Calculated properties

- Pb4SnSeTe4 (space group P4mm, No. 99): rev-vdW-DF2 cell volume V (10 atoms) 308.3 Å³
- Ti3GeC2 MAX phase: HSE06 cell volume V (Z = 2) 145.2 Å³
- IrCoGeSi (space group P21, No. 4): PET-OMAD-S (machine-learned potential) cell volume V (Z = 2) 100.6 Å³
- Hf3ZrTi2Ge3 (space group Amm2, No. 38): r²SCAN cell volume V (18 atoms) 330.8 Å³
- Cu2InGaO4 (space group P-3m1, No. 164): BLYP cell volume V 106.1 Å³, number of atoms in the cell 8, volume per atom 13.26 Å³
- ordered WS1.25Se0.75 (space group P1, No. 1): GFN1-xTB (tight binding) cell volume V 210.5 Å³, number of atoms in the cell 12
- Cr2Ga (space group I4/mmm, No. 139): AM05 cell volume V 72.22 Å³, number of formula units Z 2
- CdHgSe2 (space group P3m1, No. 156): optB88-vdW cell volume V 122.5 Å³, number of formula units Z 1
- LaFeF6 (space group Fm-3m, No. 225): CAM-B3LYP cell volume V 623.0 Å³, number of atoms in the cell 32, volume per atom 19.47 Å³
- HfTiNiW3 (space group R3m, No. 160): PBEsol cell volume V (hexagonal axes, 18 atoms) 292.3 Å³, volume per atom 16.24 Å³
- HgBe2P2 (space group P-3m1, No. 164): r²SCAN cell volume V 77.98 Å³, number of atoms in the cell 5
- cubic perovskite SrNbO3: BLYP cell volume V 69.18 Å³, number of atoms in the cell 5
- Pr2Fe2O3Se2 (space group I4/mmm, No. 139): PBEsol cell volume V 277.7 Å³, number of formula units Z 2
- TbIrSn (space group P-62m, No. 189): r²SCAN cell volume V (9 atoms) 190.2 Å³
- In3GaAs3Bi (space group Amm2): PBEsol cell volume V 465.0 Å³, number of formula units Z 2
- Ni4PdAl3 (space group P4/mmm): r²SCAN cell volume V (8 atoms) 95.62 Å³
- LiBrF4 (space group I-4, No. 82): r²SCAN cell volume V 181.1 Å³, number of atoms in the cell 12, volume per atom 15.09 Å³
- Ti6InSn (space group Pm-3, No. 200): r²SCAN cell volume V (8 atoms) 143.7 Å³
- Ta5N6 (space group C2/m, No. 12): r²SCAN cell volume V (Z = 2) 243.8 Å³
- CdGa2SnAs4 (space group I-42m, No. 121): vdW-DF3-opt2 cell volume V (Z = 2) 408.9 Å³
- Ga2CS (space group P3m1): PBE (remark: doubtful) cell volume V (4 atoms) 67.55 Å³, volume per atom 16.89 Å³
- Ni3Ga4 (space group C2/m, No. 12): SevenNet-0 (machine-learned potential) cell volume V (14 atoms) 203.1 Å³
- IrAg7 (space group Fm-3m, No. 225): rMS-RPBEl cell volume V 532.2 Å³, number of formula units Z 4
- Cd2Al2Te4Se (space group P-3m1, No. 164): vdW-DF-cx cell volume V 269.3 Å³, number of atoms in the cell 9, volume per atom 29.92 Å³
- hP12-WB2: r²SCAN cell volume V 109.6 Å³, number of atoms in the cell 12
- Ti2SiGe (space group Pmmm): PBEsol cell volume V 59.42 Å³, number of formula units Z 1, volume per atom 14.85 Å³
- Rh3In4 (space group R-3m, No. 166): PET-OMat-S (machine-learned potential) cell volume V (hexagonal axes, 21 atoms) 396.0 Å³, volume per atom 18.85 Å³
- ordered Si2.5Ge0.5N4 (space group I-4, No. 82): PBE cell volume V 281.3 Å³, number of atoms in the cell 28, volume per atom 10.05 Å³
- MoGeSi (space group I4mm, No. 107): PBEsol cell volume V (Z = 2) 84.10 Å³
- AuZn5Ga4 (space group R-3m, No. 166): PET-MAD-S 1.6 (machine-learned potential) cell volume V (hexagonal axes) 485.1 Å³, number of atoms in the cell 30, volume per atom 16.17 Å³
- InAl3P3As (space group Cm, No. 8): r²SCAN cell volume V 357.0 Å³, number of formula units Z 2
- Ti5MoGa2 (space group P-4m2, No. 115): r²SCAN cell volume V (Z = 1) 127.3 Å³